Simulation summary

Formula & Symmetry & Theory & Result \\
\hline
Ti3N & R-3c & HISS & volume of the conventional unit cell (hexagonal axes) 322.4 Å³; number of formula units Z 6 \\
TiPdSn & P63mc & DFT (r2SCAN) & volume of the conventional unit cell (Z = 12) 700.9 Å³ \\
Na4Si3Ge & Pmm2 & PET-OMAD-S (machine-learned potential) & volume of the conventional unit cell 188.7 Å³; number of formula units Z 1 \\
Al3Ni2CoZr2Hf & Amm2, no. 38 & DFT (PBEsol) & volume of the conventional unit cell (Z = 2) 277.1 Å³; volume per atom 15.39 Å³ \\
AlBN2 & R3m, no. 160 & vdW-DF-C09 & volume of the conventional unit cell (hexagonal axes, Z = 3) 99.45 Å³; volume per atom 8.287 Å³ \\
InSc4YN6 & Amm2, no. 38 & MACE-MPA-0 (machine-learned potential) & volume of the conventional unit cell (24 atoms) 343.0 Å³ \\
Sc3LiAl2 & P4/mmm & r2SCAN-L & volume of the conventional unit cell 117.7 Å³; number of atoms in the cell 6 \\
Mg2Sc6O & Fm-3m, no. 225 & r2SCAN+rVV10 & volume of the conventional unit cell 746.6 Å³; number of formula units Z 4; volume per atom 20.74 Å³ \\
AuLuNa2Cl6 & P21/c, no. 14 & DFT (r2SCAN) & volume of the conventional unit cell 560.4 Å³; number of formula units Z 2; volume per atom 28.02 Å³ \\
IrRu3SrCsAs4 & Pmm2, no. 25 & DFT (r2SCAN) & volume of the conventional unit cell (Z = 1) 223.0 Å³; volume per atom 22.30 Å³ \\
AlTaB4 & Pmmm, no. 47 & revPBE & volume of the conventional unit cell (6 atoms) 53.28 Å³ \\
SrPbPBr & Pmm2 & AM05 & volume of the conventional unit cell 166.7 Å³; number of atoms in the cell 4 \\